Calculated properties

[PBEsol] Fe2Co in Cmcm: unit cell volume (12 atoms) = 131.7 Å³, volume per atom = 10.98 Å³
[mBEEF] columbite titania: unit cell volume = 122.6 Å³, number of atoms in the cell = 12
[r²SCAN+rVV10] SnMo3SiN5 in P-1: unit cell volume (Z = 4) = 470.8 Å³
[HSE06] RuMo2 in P-3m1: unit cell volume = 88.75 Å³, number of atoms in the cell = 6
[r2SCAN] AgLuYO2 in I4mm: unit cell volume = 175.4 Å³, number of formula units Z = 2
[LDA] MgC2 in P42/mnm: unit cell volume = 73.11 Å³, number of formula units Z = 2
[PBEsol] VCu3Se2Te2 in R3m: unit cell volume (hexagonal axes, Z = 6) = 1091 Å³
[r2SCAN] Pd5Ga in Pmmn: unit cell volume (Z = 2) = 176.5 Å³, volume per atom = 14.71 Å³
[HSE06] ThSiO4 (thorium orthosilicate) in I41/amd: unit cell volume (24 atoms) = 321.8 Å³
[r2SCAN] RuY in R-3m: unit cell volume (hexagonal axes) = 122.0 Å³, number of formula units Z = 3
[r2SCAN] NiGe2 (nickel digermanide) in Fm-3m: unit cell volume (Z = 4) = 183.5 Å³, volume per atom = 15.29 Å³
[r2SCAN] hexagonal lanthana: unit cell volume (5 atoms) = 82.16 Å³